Computed values

Within DFT (PBEsol), monoclinic InGeBi (Cm) is found to have a unit-cell volume of 149.6 Å³, a number of atoms in the cell of 6 and a volume per atom of 24.93 Å³.